Sc₂PdZn₃ [Fmmm] / r²SCAN / Sc 3d projected DOS at the Fermi level (states/eV per Sc atom) 0.78 / Pd 4d projected DOS at the Fermi level (states/eV per Pd atom) 0.13 / Zn 3d projected DOS at the Fermi level (states/eV per Zn atom) 0.009
TaCu₃Zn₂ [P4/mmm] / r²SCAN / Ta 5d projected DOS at the Fermi level (states/eV per Ta atom) 0.95 / Cu 3d projected DOS at the Fermi level (states/eV per Cu atom) 0.10 / Zn 3d projected DOS at the Fermi level (states/eV per Zn atom) 0.007
La₂YHfP₄ [P2/m] / r²SCAN / La 5d projected DOS at the Fermi level (states/eV per La atom) 0.30 / La 4f projected DOS at the Fermi level (states/eV per La atom) 0.061 / Y 4d projected DOS at the Fermi level (states/eV per Y atom) 0.22 / Hf 5d projected DOS at the Fermi level (states/eV per Hf atom) 0.42 / P 3p projected DOS at the Fermi level (states/eV per P atom) 0.077
Sc₄Co₂Ru [R-3m] / r²SCAN / Sc 3d projected DOS at the Fermi level (states/eV per Sc atom) 0.71 / Co 3d projected DOS at the Fermi level (states/eV per Co atom) 0.56 / Ru 4d projected DOS at the Fermi level (states/eV per Ru atom) 0.34
PuSnOSe2 [P4/nmm] / r2SCAN+rVV10 / Pu 6d projected DOS at the Fermi level (states/eV per Pu atom) 0.061 / Pu 5f projected DOS at the Fermi level (states/eV per Pu atom) 1.42 / Sn 5s projected DOS at the Fermi level (states/eV per Sn atom) 0.27 / Sn 5p projected DOS at the Fermi level (states/eV per Sn atom) 0.16 / O 2p projected DOS at the Fermi level (states/eV per O atom) 0.047 / Se 4p projected DOS at the Fermi level (states/eV per Se atom) 0.26
Nb₂VIn [P4/mmm] / r²SCAN / Nb 4d projected DOS at the Fermi level (states/eV per Nb atom) 0.62 / V 3d projected DOS at the Fermi level (states/eV per V atom) 0.60 / In 5s projected DOS at the Fermi level (states/eV per In atom) 0.008 / In 5p projected DOS at the Fermi level (states/eV per In atom) 0.15
Zr6Ru5Pt [Immm] / r²SCAN / Zr 4d projected DOS at the Fermi level (states/eV per Zr atom) 0.53 / Ru 4d projected DOS at the Fermi level (states/eV per Ru atom) 0.52 / Pt 5d projected DOS at the Fermi level (states/eV per Pt atom) 0.72
Cu₂HgSnTe₂S₂ [C2] / r2SCAN+rVV10 / Cu 3d projected DOS at the Fermi level (states/eV per Cu atom) 0.005 / Hg 5d projected DOS at the Fermi level (states/eV per Hg atom) 0.00 / Sn 5s projected DOS at the Fermi level (states/eV per Sn atom) 0.00 / Sn 5p projected DOS at the Fermi level (states/eV per Sn atom) 0.00 / Te 5s projected DOS at the Fermi level (states/eV per Te atom) 0.00 / Te 5p projected DOS at the Fermi level (states/eV per Te atom) 0.004